Computed values

Task: estimate the r2SCAN+rVV10 result for AgTaO3 (R-3c).
Answer: volume of the conventional unit cell (hexagonal axes, 30 atoms) 361.6 Å³

Q: What does r²SCAN give for Sr2W2N5 (C2/m)?
A: The cell volume (Z = 2) is 280.1 Å³ and the volume per atom is 15.56 Å³.

Q: What does rMS-RPBEl give for YAuZn2Ga (I-4m2)?
A: The cell volume is 187.1 Å³, the number of atoms in the cell is 10 and the volume per atom is 18.71 Å³.

Q: What does r²SCAN give for La6Pt2Sn (Immm)?
A: The volume of the conventional unit cell (Z = 4) is 1137 Å³.

Task: estimate the PET-OMat-S (machine-learned potential) result for NiPd5In4 (C2/m).
Answer: conventional cell volume (Z = 2) 383.3 Å³

Q: What does PBEsol give for CoRuNi4Zn2C2 (I4/mmm)?
A: The unit cell volume is 212.5 Å³ and the number of atoms in the cell is 20.

Q: What does r²SCAN give for Sr2PdPt3Sn4 (P-4m2)?
A: The unit cell volume (Z = 1) is 231.7 Å³.

Q: What does PBEsol give for SrHN (Cmcm)?
A: The unit cell volume (Z = 4) is 175.6 Å³.

Q: What does r²SCAN give for GeSe2 (I-42d)?
A: The volume of the conventional unit cell (12 atoms) is 338.3 Å³.

Q: What does MACE-MPA-0 (machine-learned potential) give for Pb4ZnS3Se2 (I4mm)?
A: The unit cell volume is 539.8 Å³, the number of atoms in the cell is 20 and the volume per atom is 26.99 Å³.

Q: What does r2SCAN+rVV10 give for GaHfTaO6 (P312)?
A: The cell volume (Z = 1) is 99.18 Å³.

Q: What does r²SCAN give for SrCaZr2O6 (Imm2)?
A: The unit cell volume is 270.1 Å³ and the number of formula units Z is 2.

Q: What does MACE-MPA-0 (machine-learned potential) give for GeSnO3 (Pm-3m)?
A: The volume of the conventional unit cell (Z = 1) is 66.24 Å³.

Task: estimate the r²SCAN result for GaVGe2 (P63mc).
Answer: unit cell volume 144.0 Å³ and number of atoms in the cell 8

Task: estimate the r²SCAN result for TiTcO4 (Pnc2).
Answer: unit cell volume 127.2 Å³, number of formula units Z 2 and volume per atom 10.60 Å³

Task: estimate the PBEsol result for SrRhPdP2 (I-4m2).
Answer: unit-cell volume 166.0 Å³ and number of formula units Z 2

Q: What does r2SCAN+U+rVV10 give for Mg2MnSnO6 (R-3)?
A: The cell volume (hexagonal axes) is 625.8 Å³ and the number of formula units Z is 6.

Task: estimate the PBEsol result for CuInV2O6 (P4/mmm).
Answer: cell volume 104.9 Å³ and number of formula units Z 1

Q: What does PBE give for In5Al2NAs6 (Imm2)?
A: The conventional cell volume is 721.7 Å³ and the number of atoms in the cell is 28.

Q: What does r²SCAN give for tetragonal NaTaO3 (P4/mbm)?
A: The volume of the unit cell is 118.8 Å³ and the number of formula units Z is 2.

Q: What does PBEsol give for W3MoO12 (P4)?
A: The unit-cell volume (16 atoms) is 216.4 Å³.

Task: estimate the GAM result for YAl (Pm-3m).
Answer: cell volume V 44.42 Å³ and number of atoms in the cell 2

Q: What does EAM (force field) give for PdCu2Al (F-43m)?
A: The volume of the unit cell is 222.0 Å³, the number of atoms in the cell is 16 and the volume per atom is 13.87 Å³.

Q: What does MACE-MPA-0 (machine-learned potential) give for ZrN (P-62m)?
A: The volume of the conventional unit cell is 79.64 Å³ and the number of formula units Z is 3.